Simulation summary

Task: estimate the DFT (r2SCAN) result for β-strontium cyanamide (space group R3̄m, No. 166) (at a temperature of 300 K).
Answer: isochoric heat capacity 1.69 MJ/(m³ K)

Task: estimate the r²SCAN shifted to the HSE06 gap result for potassium copper fluoride (KCuF₆) (space group C2/m, No. 12).
Answer: refractive index at long wavelengths 1.99, electronic permittivity 3.95, refractive index at 589 nm 2.24, birefringence at long wavelengths 0.115, birefringence at 589 nm 0.186 and onset of direct absorption at 1 per μm 2.72 eV

Q: What does DFT (r2SCAN) give for sodium dysprosium erbium sulfide (Na₃DyEr₂S₆) (space group C2/m, No. 12) (remark: 4f levels left out)?
A: The energy above hull is 0.0 meV/atom and the density is 4.71 g/cm³.

Q: What does r²SCAN+rVV10 give for In₅As₃Se₃ (space group Pmm2, No. 25) (at a temperature of 600 K)?
A: The frequency below which heat is carried (50%) is 36 cm-1 and the frequency below which heat is carried (90%) is 108 cm-1.